Calculated properties

Crystal  Space group  Case  Method  Remark  Result
Ni2In3/α-Ga2O3(0001) interface  -  -  r2SCAN meta-GGA  -  interface energy per unit area 1.32 J m⁻²
LaMg6Ag4  P-6m2  -  r2SCAN meta-GGA  metallic, and in good metals electrons carry most of the heat  B/G ratio 2.77; longitudinal wave speed c_L 4.09 km/s; S-wave velocity V_S 2.02 km/s; mean sound velocity v_m 2.26 km/s; Debye characteristic temperature 242 K; minimal lattice thermal conductivity (k_min) 0.58 W m-1 K-1
ScIrSi3  I4mm  -  r2SCAN meta-GGA  -  average Sc Bader charge 1.64 e; average Ir Bader charge -3.01 e; average Si Bader charge 0.45 e
ordered Cd0.5Zn0.5Te  Cm  point defect Te_Zn, site at 0.75 0 0.42, multiplicity 2, Wyckoff letter a  r2SCAN+rVV10 with HSE06 band edges  -  (-/2-) defect level above the top of the valence band 1.18 eV; (-/2-) defect level below the bottom of the conduction band 0.66 eV
Ni(001) on Sr-ended SrHfO3(010) (orthorhombic perovskite structure)  -  -  r2SCAN+rVV10  this method failed a lab check: a work of adhesion's change between two substrates  work of separation (WoS) 1.36 J m⁻²; adhesion energy W_ad (capped at twice the metal's surface energy) 1.36 J m⁻²; contact angle (CA) 122 deg
CaRhBi2  P4/nmm  -  r2SCAN+rVV10  -  single-crystal elastic constant C11 100 GPa; single-crystal elastic constant C12 48.4 GPa; single-crystal elastic constant C13 30.4 GPa; single-crystal elastic constant C33 73.6 GPa; single-crystal elastic constant C44 23.5 GPa; single-crystal elastic constant C66 32.2 GPa
Na6BaHg2  P4/mmm  -  r2SCAN meta-GGA  -  average atomic basin volume of sodium from Bader analysis 26.5 Å³; average atomic basin volume of barium from Bader analysis 34.6 Å³; average atomic basin volume of mercury from Bader analysis 56.8 Å³
CePt3Si  P4mm  -  r2SCAN meta-GGA  -  DOS(E_F) 0.83 per eV per atom
Lu3Ir2Hg  P4/mmm  -  r2SCAN meta-GGA  -  N_5d(E_F) of Lu in states/(eV·Lu atom) 0.35; N_4f(E_F) of Lu in states/(eV·Lu atom) 0.002; N_5d(E_F) of Ir in states/(eV·Ir atom) 0.40; N_5d(E_F) of Hg in states/(eV·Hg atom) 0.022
Rb2PaWO6  Fm-3m  -  r2SCAN meta-GGA  -  real part of the dielectric constant at a wavelength of 633 nm 2.3; imaginary part of the dielectric function at 633 nm 1.0
Sc3PdAl3Sn2  P-62m  -  r2SCAN meta-GGA  -  N_3d(E_F) of Sc in states/(eV·Sc atom) 0.79; N_4d(E_F) of Pd in states/(eV·Pd atom) 0.26; N_3p(E_F) of Al in states/(eV·Al atom) 0.23; N_5s(E_F) of Sn in states/(eV·Sn atom) 0.024; N_5p(E_F) of Sn in states/(eV·Sn atom) 0.17
Ca3CoNb2O9  P21/c  -  r2SCAN+U  -  m_h* along b 6.0 m₀; effective hole mass along a direction tilted 7° from the normal to the b–c plane 8.9 m₀; hole eff. mass (7° from c) 16 m₀
RbAg3Te2  C2/m  -  HSE06 hybrid DFT  -  calculated band gap E_g 1.0 eV
Zn2InAsO6  C2/c  -  r2SCAN meta-GGA  -  m_e* 0.25 m₀
Rb3ClBr2  P-3m1  -  DFT (PBEsol)  -  total (electronic + ionic) dielectric constant 5
GaAl6As6Sb  Cm  neutral As-on-Al antisite (site 2 of 6), 42-atom cell  vdW-DF2  -  calculated largest gap near E_F 0.659 eV; calculated HOMO-LUMO energy gap ΔE_HL 0.659 eV